## Sn4O(PO4)2 in P21/c
r²SCAN results
number of 2p electrons per oxygen atom in filled states: 5.0
centroid of the occupied O 2p PDOS (E_VBM = 0): -3.93 eV

## Ag₂HgI₂S in Cmc2₁, no. 36
r²SCAN+rVV10 results
number of 5p electrons per iodine atom in filled states: 5.5
centroid of the occupied I 5p PDOS (E_VBM = 0): -2.12 eV

## Hg₂STe in R3m, no. 160
r²SCAN+rVV10 results
number of 3p electrons per sulfur atom in filled states: 5.0
DOS-weighted average of E − E_F over occupied S 3p states: -3.34 eV

## C₃Ga₃Mo₂Zr₄ in C2/c, no. 15
r²SCAN results
number of 4p electrons per gallium atom in filled states: 2.2
DOS-weighted average of E − E_F over occupied Ga 4p states: -2.92 eV
number of 2p electrons per carbon atom in filled states: 3.2
DOS-weighted average of E − E_F over occupied C 2p states: -4.24 eV

## Co₆Sn₆Y in P6/mmm, no. 191
r²SCAN results
number of 5p electrons per tin atom in filled states: 2.9
DOS-weighted average of E − E_F over occupied Sn 5p states: -3.88 eV

## CeGe₂O₈Zr in I4̄m2, no. 119
r²SCAN results
number of 5d electrons per cerium atom in filled states: 1.4
centroid of the occupied Ce 5d PDOS (E_VBM = 0): -2.84 eV
number of 4f electrons per cerium atom in filled states: 0.8
centroid of the occupied Ce 4f PDOS (E_VBM = 0): -1.36 eV
number of 4d electrons per zirconium atom in filled states: 1.7
centroid of the occupied Zr 4d PDOS (E_VBM = 0): -2.98 eV

## S₂Sc₆SeTe₃ in C2/m, no. 12
r²SCAN results
number of 4p electrons per selenium atom in filled states: 4.7
DOS-weighted average of E − E_F over occupied Se 4p states: -5.19 eV
number of 3p electrons per sulfur atom in filled states: 4.7
DOS-weighted average of E − E_F over occupied S 3p states: -5.81 eV

## As₃Ba₂Pt₄Sn in P4̄m2, no. 115
r²SCAN results
number of 5p electrons per tin atom in filled states: 2.8
DOS-weighted average of E − E_F over occupied Sn 5p states: -3.41 eV
number of 4s electrons per arsenic atom in filled states: 1.8
DOS-weighted average of E − E_F over occupied As 4s states: -11.46 eV
number of 4p electrons per arsenic atom in filled states: 3.7
DOS-weighted average of E − E_F over occupied As 4p states: -4.00 eV

## C6H6CaCl2N2O in Pc
r²SCAN+rVV10 results
number of 2p electrons per carbon atom in filled states: 2.7
centroid of the occupied C 2p PDOS (E_VBM = 0): -4.36 eV
number of 2p electrons per oxygen atom in filled states: 4.8
centroid of the occupied O 2p PDOS (E_VBM = 0): -2.43 eV
number of 2p electrons per nitrogen atom in filled states: 3.9
centroid of the occupied N 2p PDOS (E_VBM = 0): -4.05 eV

## Cs₂GeO₁₂W₃ in C2, no. 5
r²SCAN results
number of 5d electrons per tungsten atom in filled states: 3.1
centroid of the occupied W 5d PDOS (E_VBM = 0): -4.20 eV
number of 2p electrons per oxygen atom in filled states: 4.9
centroid of the occupied O 2p PDOS (E_VBM = 0): -2.40 eV

## Fe₃GeMo₂ in R3̄m, no. 166
r²SCAN results
number of 4p electrons per germanium atom in filled states: 3.1
DOS-weighted average of E − E_F over occupied Ge 4p states: -4.73 eV

## C₁₇H₁₅ClO in P1̄, no. 2
r²SCAN+rVV10 results
number of 2p electrons per carbon atom in filled states: 2.8
centroid of the occupied C 2p PDOS (E_VBM = 0): -4.75 eV
number of 1s electrons per hydrogen atom in filled states: 0.7
centroid of the occupied H 1s PDOS (E_VBM = 0): -5.42 eV
number of 2p electrons per oxygen atom in filled states: 4.6
centroid of the occupied O 2p PDOS (E_VBM = 0): -3.00 eV

## La6NiIr3 in P21/m
r²SCAN results
number of 3d electrons per nickel atom in filled states: 8.9
DOS-weighted average of E − E_F over occupied Ni 3d states: -1.55 eV

## LiMoO₆Sr₃ in C2/c, no. 15
r²SCAN+U results
number of 4d electrons per molybdenum atom in filled states: 3.5
centroid of the occupied Mo 4d PDOS (E_VBM = 0): -4.89 eV
number of 2p electrons per oxygen atom in filled states: 5.2
centroid of the occupied O 2p PDOS (E_VBM = 0): -3.27 eV

## F₈Mo₂O in C2/m, no. 12
r²SCAN+U+rVV10 results
number of 4d electrons per molybdenum atom in filled states: 3.3
centroid of the occupied Mo 4d PDOS (E_VBM = 0): -5.42 eV
number of 2p electrons per oxygen atom in filled states: 4.6
centroid of the occupied O 2p PDOS (E_VBM = 0): -5.09 eV
number of 2p electrons per fluorine atom in filled states: 5.4
centroid of the occupied F 2p PDOS (E_VBM = 0): -4.66 eV

## Ca₂Ge₂Mn₂N in C2/m, no. 12
r²SCAN results
number of 2p electrons per nitrogen atom in filled states: 4.6
DOS-weighted average of E − E_F over occupied N 2p states: -3.52 eV